Calculated properties

Q: What does G0W0 from r2SCAN give for ferroelectric orthorhombic HfO2?
A: The G₀W₀ valence-band complexity factor is 1.4, the G0W0 hole effective mass along the lightest direction is 1.13 m0, the one-shot GW effective mass of holes in the heaviest direction is 6.79 m0, the assured hole complexity factor (G0W0) is 1.4 and the assured m*_DOS,h (G₀W₀) is 2.66 m0.